Crystal	Space group	System	Theory	Remark	Result
Cd2GeSiP4	I-4	at 300 K	DFT-r2SCAN	-	3rd-order/2nd-order force ratio in percent for thermal displacements with classical statistics 17; 100 × τ_4ph⁻¹/τ_total⁻¹ for heat-carrying modes 11; tunnelling contribution as a percentage of thermal conductivity 0.00
SnGeSi6	Pmm2, #25	4 GPa	DFT-PBEsol	-	lowest q = 0 optical phonon frequency ν_opt (minus sign if imaginary) 62.50 cm⁻¹
β-strontium orthosilicate	P21/c, #14	-	DFT-r2SCAN	-	rate of change of band-gap energy with temperature at 300 K -1.58 meV/K; zero-point renormalization of the band gap -651 meV; band-gap renormalisation ΔEg at T = 300 K -936 meV; band gap shift ΔEg at 300 K relative to 0 K -285 meV; average electronic dielectric constant 3.10
UI2F	R3m	-	r2SCAN+rVV10	-	magnetic moment 0.75 μB per atom
SrCeN2	R-3m, #166	-	DFT-r2SCAN	without LO-TO splitting	highest Γ-point phonon frequency 498 cm⁻¹
YGe3N3	C2221, #20	-	DFT-r2SCAN	-	density 5.15 g cm⁻³; signed distance to the hull of all other phases (positive above) 163 meV/atom; cohesive energy 4.78 eV atom⁻¹
Cu2Ga2SeS3	C2	dysprosium atom occupying a copper lattice site, under the most favorable growth conditions for the defect	r2SCAN with HSE06 band edges	further charges may be stable	defect formation energy with EF halfway between the VBM and CBM 2.76 eV
LaPdSbO6	P312, #149	-	r2SCAN+SOC	-	electronic band gap at the r2SCAN+SOC level 2.17 eV
NdZnAl	P-62m, #189	-	DFT-PBEsol	-	lattice constant a 7.054 Å; lattice parameter c 4.325 Å; density 6.325 g cm⁻³; average nearest-neighbor distance 2.828 Å
ZrF4	P21/c	Nb on Zr's site	r2SCAN with HSE06 band edges	-	number of unpaired electrons in the +1 charge state 0.00; number of unpaired electrons in the 0 charge state 1
Mn3Pd2Pt3	Cmmm, #65	-	DFT-r2SCAN	-	size of the spin moment per manganese atom with spin-orbit interaction included 4.08 μB; total spin magnetization with SOC 4.20 μB per formula unit
MgPdAuSn	F-43m, #216	-	DFT-r2SCAN	-	Drude plasma frequency 6.61 eV; rms band velocity at the Fermi level 10.8 ×10⁵ m/s; figure of merit ρ0λ 12.3 ×10⁻¹⁶ Ω m²
Sr3Co(CN)3	P63/m, #176	-	r2SCAN+SOC	The undoped crystal's own electrons and holes change the coefficient by 10 μV/K or more up to 10¹⁸ per cm³ at 900 K, and the second set's often at heavier doping and lower temperature too. Those values hang on the gap, and on giving electrons and holes the same relaxation time. r2SCAN usually makes a gap too narrow. HSE06 gives these bands a gap of 1.68 eV	thermopower S (undoped, a direction, 900 K) -516 uV/K; intrinsic c-axis thermopower at 900 K -307 uV/K
Hf4FeSi	P4/mcc, #124	-	DFT-r2SCAN	-	principal EFG component Vzz at the Hf site 10.3 ×10²¹ V/m²; ηQ(Hf) 0.48; Hf quadrupolar coupling constant CQ (absolute value) 836 MHz; Hf NQR frequency ν_NQR (highest line) 175 MHz; principal EFG component Vzz at the Fe site -2.93 ×10²¹ V/m²; ηQ(Fe) 0.00
methane	I-43m, #217	0.5 GPa	vdW-DF	-	lowest q = 0 optical phonon frequency ν_opt (minus sign if imaginary) 262.3 cm⁻¹
NbCu7	Fm-3m	on the lattice of CrCu7	vdW-DF2	-	density of states within about 0.2 eV of the Fermi energy 0.966 states/eV per atom